Al3P2As (P3m1, no. 156) by PBE => unit cell volume 130.3 Å³, number of formula units Z 1
CoFeInO4 (R3m, no. 160) by r2SCAN+U => unit cell volume (hexagonal axes, 21 atoms) 249.9 Å³, volume per atom 11.90 Å³
InB3As2SbP (Pm, no. 6) by r2SCAN => unit cell volume 151.5 Å³, number of atoms in the cell 8
Fe2Pt3Co3 (P4mm, no. 99) by SevenNet-l3i5 (machine-learned potential) => unit cell volume 102.1 Å³, number of atoms in the cell 8